La2Ga2Sn (space group Cmcm) by DFT (r2SCAN) -> stiffness coefficient c44 38.1 GPa, stiffness coefficient c55 61.8 GPa, stiffness coefficient c66 35.8 GPa
BeCN2 (space group I-4m2) by DFT (r2SCAN) -> stiffness coefficient c11 219 GPa, stiffness coefficient c12 8.2 GPa, stiffness coefficient c13 83.5 GPa, stiffness coefficient c33 475 GPa, stiffness coefficient c44 10.4 GPa, stiffness coefficient c66 25.3 GPa
lithium hexafluorotantalate (space group R-3) by DFT (r2SCAN) -> stiffness coefficient c15 0.2 GPa
MnAu5Zn6 (space group Immm) by DFT (r2SCAN) -> stiffness coefficient c44 44.5 GPa, stiffness coefficient c55 25.2 GPa, stiffness coefficient c66 49.7 GPa
Ba3SrU2O9 (space group C2) by r2SCAN+U -> stiffness coefficient c46 -3.0 GPa
Sc2ZnIn3 (space group Fmmm) by DFT (r2SCAN) -> stiffness coefficient c11 114 GPa, stiffness coefficient c12 42.6 GPa, stiffness coefficient c13 42.4 GPa, stiffness coefficient c22 141 GPa, stiffness coefficient c23 58.6 GPa, stiffness coefficient c33 142 GPa
Ca2AlF8 (space group C2/m) by DFT (r2SCAN) -> stiffness coefficient c44 30.8 GPa, stiffness coefficient c55 58.3 GPa, stiffness coefficient c66 12.9 GPa, stiffness coefficient c15 2.0 GPa, stiffness coefficient c25 11.4 GPa, stiffness coefficient c35 10.2 GPa
TiNi3Zn2 (space group P4/mmm) by DFT (r2SCAN) -> stiffness coefficient c11 221 GPa, stiffness coefficient c12 125 GPa, stiffness coefficient c13 157 GPa, stiffness coefficient c33 204 GPa, stiffness coefficient c44 109 GPa, stiffness coefficient c66 74.3 GPa
MgSnF4 (space group P-1) by DFT (r2SCAN) -> stiffness coefficient c45 -0.8 GPa, stiffness coefficient c46 -1.6 GPa, stiffness coefficient c56 -7.8 GPa
RbC2O2 (space group C2/m) by DFT (r2SCAN) -> stiffness coefficient c46 -4.4 GPa
Ba5As2O2 (space group Fmmm) by r2SCAN+rVV10 -> stiffness coefficient c11 73.8 GPa, stiffness coefficient c12 16.4 GPa, stiffness coefficient c13 30.6 GPa, stiffness coefficient c22 69.3 GPa, stiffness coefficient c23 34.9 GPa, stiffness coefficient c33 66.8 GPa
Fe5Co2 (space group C2/m) by DFT (r2SCAN) -> stiffness coefficient c11 335 GPa, stiffness coefficient c12 128 GPa, stiffness coefficient c13 117 GPa, stiffness coefficient c22 341 GPa, stiffness coefficient c23 114 GPa, stiffness coefficient c33 348 GPa